DFT results

Q: What does r2SCAN+rVV10 give for SrLa2Te4 (I-42d)?
A: The number of 5d electrons per lanthanum atom in filled states is 1.9, the number of 4f electrons per lanthanum atom in filled states is 0.2, the occupied La 4f band center relative to the valence band maximum is -1.14 eV, the number of 5s electrons per tellurium atom in filled states is 1.7, the occupied Te 5s band center relative to the valence band maximum is -10.27 eV and the number of 5p electrons per tellurium atom in filled states is 4.7.

Q: What does r2SCAN+rVV10 give for Na₂HgGeS₄ (I4̄)?
A: The calculated smallest direct gap is 2.33 eV and the calculated band gap including spin-orbit coupling is 2.32 eV.